First-principles data

| Crystal | Space group | Method | Bulk modulus [GPa] |
|---|---|---|---|
| YbClF | P4/nmm | DFT-r2SCAN | 63 |